Computed values

compound & space group & functional & result \\
\hline
Hf$_4$Zr$_4$C$_4$N & No. 12 & r2SCAN & unit cell volume (Z = 2) 400.5 Å³ \\
GdAsO$_3$ & No. 14 & PBE+U & conventional cell volume (20 atoms) 296.2 Å³; volume per atom 14.81 Å³ \\
Sr3GaO & Pm-3m & TPSS & unit cell volume (Z = 1) 136.0 Å³ \\
Y$_2$ZrSe$_5$ & No. 63 & r2SCAN+rVV10 & unit cell volume (32 atoms) 968.6 Å³ \\
auric chloride & No. 14 & BEEF-vdW & volume of the unit cell (Z = 4) 504.2 Å³; volume per atom 31.51 Å³ \\
rock-salt RbBr & Fm-3m & revPBE & volume of the unit cell (8 atoms) 355.9 Å³ \\
Li$_2$Cd$_2$NSb & No. 160 & PET-OMat-S (machine-learned potential) & unit-cell volume (hexagonal axes) 343.3 Å³; number of formula units Z 3 \\
indium(II) telluride & No. 194 & LDA & conventional cell volume (8 atoms) 271.8 Å³; volume per atom 33.98 Å³ \\
NbWMo & No. 156 & r2SCAN & cell volume (Z = 1) 49.17 Å³ \\
Sb(SeO$_3$)F$_3$ & No. 166 & vdW-DF-cx & unit cell volume (hexagonal axes) 786.7 Å³; number of formula units Z 6 \\
wolfram & No. 225 & PBEsol & unit cell volume (4 atoms) 63.95 Å³ \\
rhenium(IV) oxide & No. 205 & PBE & volume of the conventional unit cell (Z = 4) 123.5 Å³ \\
Au2ClF3 & C2 & rVV10 & unit cell volume (12 atoms) 213.8 Å³ \\
AuGeN & No. 160 & r2SCAN & cell volume V (hexagonal axes, Z = 3) 131.0 Å³ \\
MgZnO2 & P3m1 & rigid-ion Morse (force field) & cell volume 111.4 Å³; number of formula units Z 3 \\
Ga$_4$N$_3$As & No. 25 & LDA & unit cell volume 106.2 Å³; number of formula units Z 1 \\
Sc2Co4MgZn & Amm2 & MACE-MPA-0 (machine-learned potential) & unit-cell volume 223.6 Å³; number of formula units Z 2 \\
ZrTaSi2 & Pmn21 & PBEsol & unit-cell volume (8 atoms) 128.7 Å³ \\
diantimony trisulfide & No. 166 & r2SCAN+D4 & volume of the conventional unit cell (hexagonal axes) 367.7 Å³; number of atoms in the cell 15 \\
ScNO4 & I41/amd & MACE-MPA-0 (machine-learned potential) & volume of the conventional unit cell (24 atoms) 239.7 Å³ \\
LaYAgZn & F-43m & HSE06 & volume of the unit cell (16 atoms) 413.9 Å³ \\
Rb$_6$SbPTe$_8$ & No. 38 & PBE & unit cell volume (32 atoms) 1429 Å³; volume per atom 44.65 Å³ \\
Ti$_6$InSn & No. 187 & MACE-MPA-0 (machine-learned potential) & volume of the unit cell (Z = 1) 144.1 Å³ \\
In$_3$GaAl$_3$P$_7$ & No. 160 & HSE06 & unit cell volume (hexagonal axes) 948.7 Å³; number of formula units Z 3; volume per atom 22.59 Å³ \\